At the hybrid DFT (HSE06) level, Sr₂PtBiN in P4/mmm shows a calculated band gap with spin-orbit coupling of 0.00 eV.

At the r2SCAN with HSE06 band edges level, O vacancy in MgGeO3 in Pbca (site 8c at 0.03 0.69 0.49, in the growth that favours it most) (remark: further charges may be stable) shows a formation energy with Fermi level at valence band top (charge +2) of -4.02 eV, a formation energy with Fermi level at valence band top (charge +1) of -1.18 eV and a formation energy with Fermi level at valence band top (charge 0) of 0.91 eV.

At the r2SCAN + SOC level, ZnCrP₂O₇ in P1̄ shows a magnetic anisotropy constant of 0.47 MJ/m³ and a magnetic anisotropy energy of 0.37 meV per magnetic atom.

At the HSE06 + SOC level, ZnSnAsP in Cc shows a undoped conductivity over relaxation time (best conducting, 600 K) of 4.9e-05 ×10¹⁸ per Ω m s, a undoped conductivity over relaxation time (best conducting, 900 K) of 0.0039 ×10¹⁸ per Ω m s, a undoped conductivity over relaxation time (second, 600 K) of 4e-05 ×10¹⁸ per Ω m s, a undoped conductivity over relaxation time (second, 900 K) of 0.0033 ×10¹⁸ per Ω m s, a undoped conductivity over relaxation time (third, 600 K) of 3.5e-05 ×10¹⁸ per Ω m s and a undoped conductivity over relaxation time (third, 900 K) of 0.0029 ×10¹⁸ per Ω m s.

According to DFT (r2SCAN), crystalline Mo on amorphous Al2O3 with 4.5 O/nm² between them (remark: a learned potential made the glass) has a work function of the parted electrode of 5.103 eV and a unrelaxed work of separation of 1.737 J/m².

At the DFT (r2SCAN) level, Sc₆Ru₅Zn in Immm shows a reflectance (450 nm) of 40 %, a reflectance (550 nm) of 45 %, a reflectance (633 nm) of 48 % and a reflectance (650 nm) of 48 %.

According to r2SCAN+rVV10 and r2SCAN, AgCd₂GaSe₂S₂ in Cm (remark: signs depend on the cell's orientation) has a piezoelectric strain coefficient (d31) of -7.0 pC/N, a piezoelectric strain coefficient (d32) of -4.7 pC/N, a piezoelectric strain coefficient (d33) of 10.1 pC/N and a piezoelectric strain coefficient (d35) of 0.0 pC/N.

At the DFT (r2SCAN) level, HfNb2Si in Cmcm shows a states at the Fermi level of 0.77 per eV per atom.